Calculated properties

HSE06 predicts that Mg₄ScPS₄ [Cmmm] has a conventional cell volume of 1434 Å³ and a number of atoms in the cell of 80.
PBEsol predicts that the rubidium silver fluoride Rb₂AgF₃ [Immm] has a unit cell volume of 229.4 Å³ and a number of formula units Z of 2.
SevenNet-l3i5 (machine-learned potential) gives the sodium strontium cadmium antimonide Na₂SrCdSb₂ [Pmc2₁] a unit-cell volume (Z = 2) of 360.8 Å³.
r2SCAN predicts that Hf₄InAsN₂ [P6̄m2] has a volume of the conventional unit cell (Z = 1) of 128.3 Å³.
LDA gives the barium indium oxide Ba₃In₄O₉ [R3̄] a unit cell volume (hexagonal axes) of 720.5 Å³ and a number of atoms in the cell of 48.
rigid-ion Morse (force field) predicts that high-temperature clinoenstatite (MgSiO₃) [C2/c] has a conventional cell volume (40 atoms) of 441.6 Å³.
SevenNet-0+D3(BJ) (machine-learned potential) gives Zn2SCl2 [P-3m1] a volume of the unit cell of 96.06 Å³, a number of atoms in the cell of 5 and a volume per atom of 19.21 Å³.
r2SCAN predicts that the Ni-Au-Ag compound NiAuAg₂ [R3m] has a volume of the conventional unit cell (hexagonal axes, 12 atoms) of 190.1 Å³.
HSE06 gives BaAg₂SnS₂Se₂ [C2] a unit cell volume of 436.0 Å³, a number of formula units Z of 2 and a volume per atom of 27.25 Å³.
r2SCANh predicts that K₃Nb₂AsSe₁₁ [Cc] has a unit cell volume (Z = 4) of 1963 Å³ and a volume per atom of 28.87 Å³.
PBE predicts that GeSc₂S₂Te₂ [I4̄m2] has a unit-cell volume of 348.2 Å³ and a number of atoms in the cell of 14.
r2SCAN predicts that SrWSiN4 [P63] has a unit cell volume of 639.2 Å³, a number of formula units Z of 6 and a volume per atom of 15.22 Å³.
CHGNet 0.3.0 (machine-learned potential) predicts that the magnesium tin oxide MgSn₂O₃ [Cmc2₁] has a volume of the unit cell (24 atoms) of 422.1 Å³ and a volume per atom of 17.59 Å³.
r2SCAN+U predicts that the cerium yttrium scandium oxide CeY₂ScO₆ [P1̄] has a volume of the conventional unit cell (20 atoms) of 294.8 Å³ and a volume per atom of 14.74 Å³.
r2SCAN0 predicts that BaSbAsP [Cm] has a cell volume V (16 atoms) of 473.0 Å³.
PBEsol predicts that the niobium silicide Nb₁₀Si₇ [P3̄1m] has a unit-cell volume (Z = 1) of 266.9 Å³.
PET-MAD-S 1.6+D3(BJ) (machine-learned potential) gives Te₄BiAs₃Cl₄ [Cm] a unit cell volume of 683.8 Å³ and a number of atoms in the cell of 24.
rVV10 gives HfVSeTe₃ [Pm] a unit cell volume (6 atoms) of 165.9 Å³.
SevenNet-0 (machine-learned potential) gives the zinc aluminum gallium selenide ZnAlGaSe₄ [I4̄] a cell volume V of 350.3 Å³, a number of formula units Z of 2 and a volume per atom of 25.02 Å³.
r2SCANh predicts that Ru₂SiO₄ [Fd3̄m] has a unit cell volume of 571.8 Å³, a number of atoms in the cell of 56 and a volume per atom of 10.21 Å³.
vdW-DF predicts that SiPb [P6₃mc] has a unit cell volume (Z = 2) of 132.9 Å³ and a volume per atom of 33.22 Å³.
PET-OMat-S (machine-learned potential) gives Pt7Ag [Fm-3m] a unit cell volume (32 atoms) of 503.7 Å³ and a volume per atom of 15.74 Å³.
r2SCAN predicts that fcc Yb [Fm-3m] has a unit cell volume of 155.1 Å³ and a number of atoms in the cell of 4.
r2SCAN gives LaPd2Sb2 [P4/nmm] a cell volume V of 229.7 Å³ and a number of atoms in the cell of 10.